DFT results

Within DFT (r2SCAN), Gd2Rh2Cd [Immm] is found to have a mean atoms-in-molecules (AIM) basin volume for Gd of 18.3 Å^3, a mean atoms-in-molecules (AIM) basin volume for Rh of 24.4 Å^3 and a mean atoms-in-molecules (AIM) basin volume for Cd of 21.6 Å^3.
Within hybrid DFT (HSE06), the H_i defect in ordered Mg0.25Zn0.75O [Pmn21] is found to have a (0/+) thermodynamic transition level above the valence band edge of 3.15 eV and a (0/+) thermodynamic transition level below the conduction band edge of 0.06 eV.
IrPt2Zn5 [I4/mmm] was studied in DFT (r2SCAN), where its ε_2 at 0.5 eV excluding the intraband (Drude) term equals 58, its ε_2 at 0.75 eV excluding the intraband (Drude) term equals 34, its ε_2 at 1 eV excluding the intraband (Drude) term equals 25, its ε_2 at 1.25 eV excluding the intraband (Drude) term equals 19, its ε_2 at 1.5 eV excluding the intraband (Drude) term equals 15 and its ε_2 at 2 eV excluding the intraband (Drude) term equals 15.
NbGa2 (116) [I41/amd] (slab: large) was studied in RPBE, where its energy of hydrogen adsorption with the revised Perdew–Burke–Ernzerhof (RPBE) functional equals -0.23 eV.
Within DFT-PBE, BaSm2Ti4O12 [Pm] is found to have a length of lattice vector a of 12.254 Å, a cell parameter along the b axis of 7.672 Å, a c-axis lattice parameter of 22.818 Å and a lattice parameter β of 90.42 deg.
Within r2SCAN with spin–orbit coupling, negative charge carriers (e⁻) in La5GaSe8 [I-4] is found to have a maximum PF/τ at 300 K with a Seebeck coefficient of at least 100 μV/K in magnitude of 3.0 ×10¹⁰ W/(m K² s).
SmIrGe2 [Immm] was studied in DFT (r2SCAN), where its average Sm Bader charge equals 1.61 e, its average Ir Bader charge equals -1.32 e and its average Ge Bader charge equals -0.15 e.
The O 1s core level of GdTaO4 [P2/c] (reference: IrO2, in space group 136) was studied in DFT (r2SCAN), where its electron binding energy with the valence band edge E_v taken as zero equals 527.83 eV, its shift in binding energy equals -2.17 eV, its initial-state contribution to the core-level shift equals -3.66 eV and its final-state part of the XPS binding energy shift equals 1.49 eV.